First-principles data

Calculations on negative charge carriers (e⁻) in Ni4ZrHf2Sb4 (I-42m) with r2SCAN with spin–orbit coupling (remark: The undoped crystal's own electrons and holes change the coefficient by 10 μV/K or more up to 10¹⁸ per cm³ at 600 K and up to 10¹⁹ at 900 K, and the second set's often at heavier doping and lower temperature too. Those values hang on the gap, and on giving electrons and holes the same relaxation time. HSE06 gives these bands a gap of 0.87 eV) yield a Seebeck coefficient at 900 K (doping 1e+18 per cm³) of -192 μV/K, a Seebeck coefficient at 900 K (doping 1e+19 per cm³) of -450 μV/K, a Seebeck coefficient at 900 K (doping 1e+20 per cm³) of -335 μV/K and a Seebeck coefficient at 900 K (doping 1e+21 per cm³) of -157 μV/K.